DFT results

| crystal | symmetry | case | method | result |
|---|---|---|---|---|
| monoclinic Na$_2$ZrTeO$_6$ | P2$_1$/c | - | r2SCAN | ΔH$_f$ -2.27 eV per atom |
| okayamalite (Ca$_2$SiB$_2$O$_7$) | - | 300 K | r2SCAN | median mean free path of heat-carrying phonons 49 nm; median velocity of the phonons responsible for heat conduction 4.9 km s⁻¹; median phonon lifetime (heat-carrying modes) 8.8 ps |
| Cu2Au | I4/mmm | - | r2SCAN | interband part of Im ε(ω) at a photon energy of 3 eV 6.3; interband part of Im ε(ω) at a photon energy of 5 eV 5.3 |
| Ca3PtCu | Pmmn | - | r2SCAN | electron occupation of the 5d subshell per platinum atom 9.5; Pt 5d-band center vs. E$_F$ (occupied states) -3.23 eV; electron occupation of the 3d subshell per copper atom 9.9; Cu 3d-band center vs. E$_F$ (occupied states) -2.91 eV |
| monoclinic AgZn$_3$(CO$_3$)$_4$ | C2 | - | r²SCAN shifted to the HSE06 gap | calculated absorption edge offset above E$_g$ 0.01 eV; direct-transition absorption onset at α = 10 × 10⁴ cm⁻¹ 1.34 eV; coefficient of direct absorption for 589 nm light 9.5 per μm; ideal solar conversion efficiency of a 0.5 micron thick PV cell without phonon-assisted absorption 32.7 % |
| monoclinic ordered Zr$_{0.5}$Ti$_{2.5}$N$_2$ | C2/m | - | r2SCAN | unscreened intraband plasma energy 3.22 eV; lowest unscreened intraband plasma energy over electric-field directions 2.64 eV; lowest plasmon frequency 15.03 eV; −Re(ε)/Im(ε) at a wavelength of 633 nm 0.14; total solar absorptance of an opaque surface 42 %; daylight transmittance of a 10 nm film 25 % |
| ZrGe2 on 3C-SiC(001) | - | - | r2SCAN | γ$_{int}$ 1.94 J m⁻² |
| Gd | Cmme | - | r2SCAN | hyperbolic bandwidth 0.00 eV; avg. Im ε$_{inter}$ for λ from 800 to 2500 nm 37 |